Formula & Space group & Theory & Bulk modulus B [GPa] \\
\hline
tetragonal Sr₅Pd₂In & I4/mcm & r2SCAN & 30 \\